crystal  space group  system  theory  remark  result
Ga2SeS2  Imm2, No. 44  -  r²SCAN  -  elastic constant (C11) 116 GPa; elastic constant (C12) 4.0 GPa; elastic constant (C13) 21.0 GPa; elastic constant (C22) 68.4 GPa; elastic constant (C23) 23.5 GPa; elastic constant (C33) 51.5 GPa
Mn5Co4Ru  P4/mmm, No. 123  -  r²SCAN  -  formation energy -0.12 eV per atom
abrupt SiO2/Si(001) interface containing interstitial nickel  -  2D concentration of 1.69×10¹⁴ atoms per cm²  r²SCAN  energies inside the oxide are probably several eV too high; an idealized interface; this method failed its lab check  energy relative to the main interface site (as an interstitial, in the interior of Si) 0.08 eV; energy relative to the main interface site (as an interstitial, in the interface) 0.00 eV; energy relative to the main interface site (in place of O, in the interior of SiO2) 1.82 eV; energy relative to the main interface site (as an interstitial, in the interior of SiO2) 3.07 eV
LaMn2Sb2  P-3m1  -  r²SCAN  -  lowest optical phonon at the zone centre (negative if imaginary) 75.63 cm⁻¹
junction between β-Ga2O3 and β-AlIn0.5Ga0.5O3 grown on β-AlIn0.5Ga0.5O3(−201)  -  -  a dielectric-dependent hybrid + spin-orbit coupling  -  electron barrier from the first layer into the second 0.408 eV; calculated first layer's gap 4.869 eV; calculated second layer's gap 5.141 eV
Sr3Pd7Pt2  R-3m, No. 166  -  r²SCAN  -  states at the Fermi level per eV per atom of its element (Sr 4d) 0.15; states at the Fermi level per eV per atom of its element (Pd 4d) 0.95; states at the Fermi level per eV per atom of its element (Pt 5d) 1.48
Ca2Co4B4ON  Cmmm, No. 65  -  PBEsol+SOC  -  density of states within about 0.4 eV of the Fermi level 0.539 states/eV per atom
Bi5Nb3O15  Pnc2, No. 30  -  r²SCAN+rVV10  -  electron effective mass 0.88 electron masses